Computed values

According to r2SCAN meta-GGA, LiBr·H2O (space group Cmcm) has an ε∞ of 2.80, an ionic dielectric constant ε_ion of 6.18, a refraction index of 1.67, an optical anisotropy Δn of 0.025, a below-bandgap Fresnel reflectance of 0.063 and an electronic polarizability of 5.67 Å³ per formula unit.